SnCd2GeAs4 [I-4, tetragonal] was studied in HSE06 with spin–orbit coupling, where its largest eigenvalue of the hole effective mass tensor equals 0.41 m0, its m*_DOS,h equals 0.28 m0 and its effective DOS Nv (T = 300 K) equals 3.8e+18 cm⁻³.